[r²SCAN] TcLaSiN (#129): unscreened Drude plasma energy = 3.67 eV, minimum unscreened ħω_p over polarizations = 1.71 eV, lowest bulk plasmon energy = 14.53 eV, onset of interband transitions = 0.30 eV, solar absorptance at zero transmittance = 54 %, fraction of daylight transmitted by a 10-nm-thick film = 33 %
[r²SCAN] V3Mn (Pm-3n): unscreened Drude plasma energy = 3.41 eV, lowest bulk plasmon energy = 11.13 eV, plasmonic quality factor −ε1/ε2 at 633 nm = 0.32, solar absorptance at zero transmittance = 35 %, fraction of daylight transmitted by a 10-nm-thick film = 16 %, mean interband ε″ (800–2500 nm) = 65
[r²SCAN] V6Si5 (#72): unscreened Drude plasma energy = 2.19 eV, minimum unscreened ħω_p over polarizations = 1.73 eV, lowest bulk plasmon energy = 21.03 eV, solar absorptance at zero transmittance = 45 %, fraction of daylight transmitted by a 10-nm-thick film = 22 %, spectral width of the hyperbolic regime = 0.00 eV
[r²SCAN] Ni7Sc3Si4 (#12): unscreened Drude plasma energy = 2.63 eV, minimum unscreened ħω_p over polarizations = 2.13 eV, lowest bulk plasmon energy = 17.73 eV, plasmonic quality factor −ε1/ε2 at 633 nm = 0.07, solar absorptance at zero transmittance = 43 %, fraction of daylight transmitted by a 10-nm-thick film = 24 %
[r²SCAN] La2PdAu3In4 (P-4m2): unscreened Drude plasma energy = 4.43 eV, minimum unscreened ħω_p over polarizations = 3.82 eV, lowest bulk plasmon energy = 10.62 eV, plasmonic quality factor −ε1/ε2 at 633 nm = 0.58, solar absorptance at zero transmittance = 39 %, fraction of daylight transmitted by a 10-nm-thick film = 39 %
[r²SCAN] Zn7Ag5Ca (#44): unscreened Drude plasma energy = 5.48 eV, minimum unscreened ħω_p over polarizations = 5.28 eV, lowest bulk plasmon energy = 9.51 eV, plasmonic quality factor −ε1/ε2 at 633 nm = 2.5, solar absorptance at zero transmittance = 16 %, fraction of daylight transmitted by a 10-nm-thick film = 34 %
[r²SCAN] Mn5Ti4Zr (#123): unscreened Drude plasma energy = 4.13 eV, minimum unscreened ħω_p over polarizations = 1.54 eV, lowest bulk plasmon energy = 9.58 eV, solar absorptance at zero transmittance = 42 %, fraction of daylight transmitted by a 10-nm-thick film = 31 %, spectral width of the hyperbolic regime = 0.00 eV
[r²SCAN] TiZrN (#59): unscreened Drude plasma energy = 3.89 eV, minimum unscreened ħω_p over polarizations = 3.19 eV, lowest bulk plasmon energy = 6.03 eV, plasmonic quality factor −ε1/ε2 at 633 nm = 0.05, solar absorptance at zero transmittance = 44 %, fraction of daylight transmitted by a 10-nm-thick film = 24 %
[r²SCAN] Ca2Au3Ga (Cm): unscreened Drude plasma energy = 4.20 eV, minimum unscreened ħω_p over polarizations = 3.34 eV, lowest bulk plasmon energy = 9.05 eV, plasmonic quality factor −ε1/ε2 at 633 nm = 0.41, solar absorptance at zero transmittance = 36 %, fraction of daylight transmitted by a 10-nm-thick film = 34 %
[r2SCAN+U] TiFeSr2O6 (#225): unscreened Drude plasma energy = 2.71 eV, lowest bulk plasmon energy = 1.41 eV, optical transparency window width ΔE above the plasmon = 0.00 eV, solar absorptance at zero transmittance = 70 %, fraction of daylight transmitted by a 10-nm-thick film = 90 %, mean interband ε″ (800–2500 nm) = 5.9
[r²SCAN] Cu6Au5Si (Immm): unscreened Drude plasma energy = 6.12 eV, minimum unscreened ħω_p over polarizations = 5.28 eV, plasmonic quality factor −ε1/ε2 at 633 nm = 1.4, solar absorptance at zero transmittance = 25 %, fraction of daylight transmitted by a 10-nm-thick film = 37 %, spectral width of the hyperbolic regime = 0.00 eV
[r2SCAN+rVV10] Ag4NaBr6 (#38): unscreened Drude plasma energy = 1.98 eV, minimum unscreened ħω_p over polarizations = 0.67 eV, lowest bulk plasmon energy = 1.64 eV, optical transparency window width ΔE above the plasmon = 2.09 eV, solar absorptance at zero transmittance = 74 %, fraction of daylight transmitted by a 10-nm-thick film = 97 %
[r²SCAN] Cu4PdNi (#123): unscreened Drude plasma energy = 5.94 eV, plasmonic quality factor −ε1/ε2 at 633 nm = 0.59, solar absorptance at zero transmittance = 32 %, fraction of daylight transmitted by a 10-nm-thick film = 26 %, spectral width of the hyperbolic regime = 0.00 eV, mean interband ε″ (800–2500 nm) = 34
[r2SCAN+rVV10] Mn2Te2Se (R-3m): unscreened Drude plasma energy = 3.35 eV, minimum unscreened ħω_p over polarizations = 2.61 eV, lowest bulk plasmon energy = 17.32 eV, plasmonic quality factor −ε1/ε2 at 633 nm = 0.04, solar absorptance at zero transmittance = 52 %, fraction of daylight transmitted by a 10-nm-thick film = 45 %
[r²SCAN] ScPdIn (P-62m): unscreened Drude plasma energy = 3.52 eV, minimum unscreened ħω_p over polarizations = 2.76 eV, lowest bulk plasmon energy = 11.70 eV, plasmonic quality factor −ε1/ε2 at 633 nm = 0.26, solar absorptance at zero transmittance = 44 %, fraction of daylight transmitted by a 10-nm-thick film = 27 %
[r²SCAN] TaTiSi (#70): unscreened Drude plasma energy = 3.23 eV, minimum unscreened ħω_p over polarizations = 2.11 eV, lowest bulk plasmon energy = 20.29 eV, solar absorptance at zero transmittance = 45 %, fraction of daylight transmitted by a 10-nm-thick film = 20 %, spectral width of the hyperbolic regime = 0.00 eV
[r²SCAN] Rh5Si3 (#55): unscreened Drude plasma energy = 2.83 eV, minimum unscreened ħω_p over polarizations = 2.29 eV, solar absorptance at zero transmittance = 44 %, fraction of daylight transmitted by a 10-nm-thick film = 19 %, mean interband ε″ (800–2500 nm) = 35
[r²SCAN] La2Pt4ZnAl3 (P-4m2): unscreened Drude plasma energy = 4.42 eV, minimum unscreened ħω_p over polarizations = 2.82 eV, lowest bulk plasmon energy = 12.42 eV, plasmonic quality factor −ε1/ε2 at 633 nm = 0.51, solar absorptance at zero transmittance = 37 %, fraction of daylight transmitted by a 10-nm-thick film = 35 %
[r²SCAN] Ca2RuSn2 (C2/m): unscreened Drude plasma energy = 2.38 eV, minimum unscreened ħω_p over polarizations = 1.75 eV, lowest bulk plasmon energy = 13.44 eV, solar absorptance at zero transmittance = 51 %, fraction of daylight transmitted by a 10-nm-thick film = 33 %, spectral width of the hyperbolic regime = 0.00 eV
[r²SCAN] Ga2Ti4CO (#164): unscreened Drude plasma energy = 2.71 eV, minimum unscreened ħω_p over polarizations = 1.49 eV, lowest bulk plasmon energy = 15.84 eV, plasmonic quality factor −ε1/ε2 at 633 nm = 0.07, solar absorptance at zero transmittance = 44 %, fraction of daylight transmitted by a 10-nm-thick film = 25 %
[r²SCAN] SnNi9Cr2 (#123): unscreened Drude plasma energy = 2.71 eV, minimum unscreened ħω_p over polarizations = 2.13 eV, lowest bulk plasmon energy = 12.82 eV, plasmonic quality factor −ε1/ε2 at 633 nm = 0.41, solar absorptance at zero transmittance = 34 %, fraction of daylight transmitted by a 10-nm-thick film = 16 %
[r²SCAN] Heusler InAu2Er: unscreened Drude plasma energy = 6.61 eV, lowest bulk plasmon energy = 12.46 eV, plasmonic quality factor −ε1/ε2 at 633 nm = 1.8, solar absorptance at zero transmittance = 26 %, fraction of daylight transmitted by a 10-nm-thick film = 36 %, mean interband ε″ (800–2500 nm) = 39
[r²SCAN] Pb2Pd (#140): unscreened Drude plasma energy = 5.84 eV, minimum unscreened ħω_p over polarizations = 5.58 eV, lowest bulk plasmon energy = 11.76 eV, plasmonic quality factor −ε1/ε2 at 633 nm = 0.65, solar absorptance at zero transmittance = 29 %, fraction of daylight transmitted by a 10-nm-thick film = 20 %
[r²SCAN] V2W3Mo (C2/m): unscreened Drude plasma energy = 6.18 eV, minimum unscreened ħω_p over polarizations = 5.68 eV, lowest bulk plasmon energy = 15.69 eV, plasmonic quality factor −ε1/ε2 at 633 nm = 0.05, solar absorptance at zero transmittance = 36 %, fraction of daylight transmitted by a 10-nm-thick film = 18 %
[r²SCAN] Mg5Sn6 (Immm): unscreened Drude plasma energy = 8.24 eV, minimum unscreened ħω_p over polarizations = 7.61 eV, lowest bulk plasmon energy = 12.83 eV, plasmonic quality factor −ε1/ε2 at 633 nm = 5.2, solar absorptance at zero transmittance = 14 %, fraction of daylight transmitted by a 10-nm-thick film = 44 %
[r²SCAN] Bi2Pd3Sb2 (#12): unscreened Drude plasma energy = 5.01 eV, minimum unscreened ħω_p over polarizations = 4.63 eV, lowest bulk plasmon energy = 11.10 eV, plasmonic quality factor −ε1/ε2 at 633 nm = 0.60, solar absorptance at zero transmittance = 31 %, fraction of daylight transmitted by a 10-nm-thick film = 24 %
[r²SCAN] Cu4La2Ge3Si (#115): unscreened Drude plasma energy = 4.34 eV, minimum unscreened ħω_p over polarizations = 3.81 eV, lowest bulk plasmon energy = 14.77 eV, solar absorptance at zero transmittance = 43 %, fraction of daylight transmitted by a 10-nm-thick film = 25 %, spectral width of the hyperbolic regime = 0.00 eV
[r²SCAN] RhZrGe (#62): unscreened Drude plasma energy = 3.04 eV, minimum unscreened ħω_p over polarizations = 2.61 eV, lowest bulk plasmon energy = 19.59 eV, solar absorptance at zero transmittance = 48 %, fraction of daylight transmitted by a 10-nm-thick film = 24 %, spectral width of the hyperbolic regime = 0.00 eV
[r²SCAN] ZrHfLaN3 (#11): unscreened Drude plasma energy = 2.30 eV, minimum unscreened ħω_p over polarizations = 2.24 eV, lowest bulk plasmon energy = 13.56 eV, solar absorptance at zero transmittance = 59 %, fraction of daylight transmitted by a 10-nm-thick film = 58 %, spectral width of the hyperbolic regime = 0.00 eV
[r²SCAN] Ni4Ca7Si13 (#83): unscreened Drude plasma energy = 2.52 eV, minimum unscreened ħω_p over polarizations = 1.76 eV, lowest bulk plasmon energy = 15.91 eV, solar absorptance at zero transmittance = 46 %, fraction of daylight transmitted by a 10-nm-thick film = 21 %, spectral width of the hyperbolic regime = 0.00 eV
[r2SCAN+rVV10] BiBa2S3 (#71): unscreened Drude plasma energy = 2.30 eV, minimum unscreened ħω_p over polarizations = 0.12 eV, lowest bulk plasmon energy = 1.60 eV, onset of interband transitions = 3.07 eV, optical transparency window width ΔE above the plasmon = 1.47 eV, solar absorptance at zero transmittance = 66 %
[r²SCAN] Mg2VNi9 (P4/mmm): unscreened Drude plasma energy = 2.94 eV, minimum unscreened ħω_p over polarizations = 2.34 eV, lowest bulk plasmon energy = 10.64 eV, plasmonic quality factor −ε1/ε2 at 633 nm = 0.47, solar absorptance at zero transmittance = 31 %, fraction of daylight transmitted by a 10-nm-thick film = 15 %